Simulation summary

When RbZnSb in P213 is calculated with r2SCAN meta-GGA, the total spin moment is 0.00 μB/formula unit.
We ran r2SCAN meta-GGA on Tl2Sn3Te10 in I422 and found that its magnetic moment is 0.00 μB/formula unit.
We ran r2SCAN meta-GGA on Na2NiTiO4 in P2/m and found that its total spin moment is 0.00 μB/formula unit.
We ran DFT (PBE) on RbRh2As2 in I4/mmm and found that its total magnetic moment is 0.00 μB/formula unit.
We ran r2SCAN meta-GGA on TiV3Pd8 in Pmmm and found that its total spin moment is 0.00 μB per formula unit.
We ran r2SCAN meta-GGA on KHF2 (potassium acid fluoride) in Fmm2 and found that its net magnetic moment is 0.00 μB/formula unit.
When spinel cadmium selenochromite in Fd-3m is calculated with r2SCANh, the net magnetic moment is 6.00 μB per formula unit.
When IrCo3 in Imm2 is calculated with HSE12s, the total magnetic moment per formula unit is 7.56 μB.
We ran r2SCAN+rVV10 on LiTi3As2Te2 in R-3m and found that its net magnetic moment is 0.00 μB/formula unit.
When Li2HfZrCo2Si2 in P-4m2 is calculated with r2SCAN meta-GGA, the net magnetic moment is 0.00 μB/formula unit.
We ran revTPSS on B2 titanium nickelide and found that its magnetic moment is 0.00 μB per formula unit.
We ran r2SCAN+rVV10 on Al2GeS in I-42d and found that its magnetic moment is 0.00 μB per formula unit.
When Sr3Y2PuN6 in C2/m is calculated with r2SCAN meta-GGA, the total magnetic moment is 2.00 μB per formula unit.
When post-perovskite manganese metagermanate is calculated with MGGAC (remark: not the ground state), the total magnetic moment is 5.0 μB per formula unit.
We ran DFT-LDA on Co3InN in Pm-3m and found that its magnetic moment is 2.41 μB/formula unit.
When Lu3InO6 in R3 is calculated with r2SCAN+U, the total magnetic moment per formula unit is 0.00 μB.
When Sc3Ni2Os4 in C2/m is calculated with r2SCAN meta-GGA, the total spin moment is 0.00 μB per formula unit.
We ran r2SCAN+U on Cs3Mn4P12O36 in Cm and found that its net magnetic moment is 9.00 μB per formula unit.
When Dy2Se3 (dysprosium sesquiselenide) in Pnma is calculated with HSE06+D3 (remark: 4f moments left out), the total magnetic moment is 0.00 μB/formula unit.
We ran r2SCAN meta-GGA on Sr2CoZnO2Se2 in P3m1 (remark: not the ground state) and found that its magnetic moment is 3.00 μB/formula unit.
We ran r2SCAN meta-GGA on Cu2In6O5Br5 in Cmcm and found that its total spin moment is 0.00 μB per formula unit.
We ran r2SCAN meta-GGA on ScHf2Ti6N11 in Cm and found that its net moment per formula unit is 0.00 μB.
We ran DFT (PBEsol) on CsNdS2 in R-3m (remark: other calculations of this phase find no net moment) and found that its total spin moment is 3.00 μB/formula unit.
We ran r2SCAN+rVV10 on Sc2O3 in C2/m and found that its magnetic moment per formula unit is 0.00 μB.
When Sr3AlV2O9 in P-3m1 is calculated with r2SCAN+U, the magnetic moment is 1.00 μB/formula unit.
When ZnTiSb2O6 in P1 is calculated with r2SCAN+rVV10, the net magnetic moment is 0.00 μB/formula unit.
We ran LAK on Co2FeAl in Fm-3m and found that its net magnetic moment is 5.04 μB per formula unit.
When Sr2HfRuO6 in I4/m is calculated with HSEsol, the total magnetic moment per formula unit is 2.0 μB.
We ran HSE06+D3 on Cs2GaAsS in C2/m and found that its net moment is 0.00 μB/formula unit.
We ran HSE06+D3 on OsHBrCl5 in Cm (remark: another spin order may be lower) and found that its total spin moment per formula unit is 3.00 μB.
We ran r2SCAN meta-GGA on MgZn2-type TmRu2 (remark: 4f moments left out) and found that its magnetic moment is 0.00 μB/formula unit.
When Rb5PuO4 in P-1 is calculated with r2SCAN+rVV10, the magnetic moment is 0.00 μB/formula unit.